| Compound | Symmetry | Functional | Result | experiment |
|---|---|---|---|---|
| αII-vanadyl phosphate (VO(PO4)) | - | r2SCAN+rVV10 | phonon entropy at 50 K 4.9 J/(mol K); phonon entropy at 100 K 21.0 J/(mol K); phonon entropy at 200 K 63.7 J/(mol K); phonon entropy at 298 K 102.9 J/(mol K); phonon entropy at 600 K 195.3 J/(mol K); phonon entropy at 1000 K 275.8 J/(mol K) | VO(PO4) (phase not stated): standard entropy 125.1 J/(mol K) (298 K) |
| Hf2NbMn8Al | #156 | r²SCAN | energy above the ground-state hull 35 meV per atom; E_coh 4.19 eV per atom; total density of states (TDOS) at E_F 0.73 per eV per atom; band-structure Sommerfeld coefficient γ_band 20.6 mJ/(mol K²); density 8.49 g/cm3; formation enthalpy with spin-orbit coupling -0.142 eV per atom | - |
| MgNi4Ag | #216 | r²SCAN | energy above the ground-state hull 77 meV per atom; E_coh 3.87 eV per atom; total density of states (TDOS) at E_F 0.62 per eV per atom; band-structure Sommerfeld coefficient γ_band 8.76 mJ/(mol K²); density 7.99 g/cm3 | - |
| CaYS2 | #123 | r²SCAN | absolute entropy at 298.15 K 111.64 J/(mol K) | - |